First-principles data

[r2SCAN] Ca2AlGa3B4O14 (space group R3): cell volume V (hexagonal axes) = 980.9 Å³, number of formula units Z = 3
[GFN1-xTB (tight binding)] Al6AsP5 (space group C2): cell volume V = 514.6 Å³, number of formula units Z = 2, volume per atom = 21.44 Å³
[HSE12s] Cu3Ni2Zn (space group P6/mmm): cell volume V (Z = 1) = 77.80 Å³, volume per atom = 12.97 Å³
[HSE06] Ge16O47SeTi8 (space group P1): cell volume V = 941.8 Å³, number of formula units Z = 1